Calculations on CuGaGe (F-43m, cubic) with HSE06 yield a unit cell volume of 199.1 Å³, a number of atoms in the cell of 12 and a volume per atom of 16.59 Å³.
Calculations on V6GaP (Pm-3) with r²SCAN yield a unit cell volume (8 atoms) of 102.4 Å³.
With SG4, we obtain for ZnIn2GeAs4 (I-42m, tetragonal) a unit cell volume (Z = 2) of 402.4 Å³ and a volume per atom of 25.15 Å³.
Calculations on Pd3FeAg2 (P4/mmm, tetragonal) with EAM (force field) (remark: doubtful: it relaxed to a cell whose proportions differ from the given one's by over 8%) yield a unit cell volume (Z = 1) of 89.55 Å³.